Computed values

We ran r²SCAN on Al6Pt5Y3 (C2/m, #12) and found that its density is 9.27 g/cm³, its energy above competing phases is 39 meV/atom, its cohesive energy is 5.61 eV/atom and its states at Fermi level is 0.51 per eV per atom.
We ran r²SCAN on sulvanite-type copper vanadium telluride and found that its density is 6.06 g/cm³, its energy above competing phases is -57 meV/atom and its cohesive energy is 3.48 eV/atom.
When ThInBaRbTe5 (Cmc2_1, #36) is calculated with r2SCAN+rVV10, the density is 5.84 g/cm³ and the cohesive energy is 4.05 eV/atom.
When Au2K4O (P-62m, #189) is calculated with r²SCAN, the density is 4.38 g/cm³ and the cohesive energy is 2.48 eV/atom.
We ran r²SCAN on V7Ta5B8 (Amm2, #38) and found that its density is 10.20 g/cm³, its energy above competing phases is 30 meV/atom, its cohesive energy is 6.88 eV/atom and its states at Fermi level is 0.30 per eV per atom.
We ran r²SCAN on PbCaS2 (R-3m, #166) and found that its density is 5.16 g/cm³, its energy above competing phases is 22 meV/atom and its cohesive energy is 4.24 eV/atom.
Experiment gives NaVO3 (C2/c) a density of 2.91 g/cm³ (α, monoclinic, single crystal, calculated from measured cell, X-ray density). When α-sodium trioxovanadate(V) (C2/c, #15) is calculated with r2SCAN+rVV10, the density is 3.02 g/cm³, the energy above competing phases is -38 meV/atom and the cohesive energy is 5.44 eV/atom.
When Mg2IrH4 (C2/m) is calculated with r²SCAN, the density is 5.82 g/cm³ and the energy above competing phases is 6 meV/atom.
When LuLaSe3 (Cmcm, #63) is calculated with r2SCAN+rVV10, the density is 6.94 g/cm³, the energy above competing phases is -10 meV/atom and the cohesive energy is 5.63 eV/atom.
We ran r²SCAN on TaSiSb (P4/nmm, #129) and found that its density is 10.06 g/cm³, its energy above competing phases is 71 meV/atom, its cohesive energy is 5.34 eV/atom and its states at Fermi level is 0.20 per eV per atom.
When BiAlB2O6 (C2, #5) is calculated with r²SCAN, the density is 4.36 g/cm³, the energy above competing phases is 26 meV/atom and the cohesive energy is 5.99 eV/atom.
When ReVBr3Cl3 (P3, #143) is calculated with r2SCAN+U, the density is 4.40 g/cm³ and the energy above competing phases is 42 meV/atom.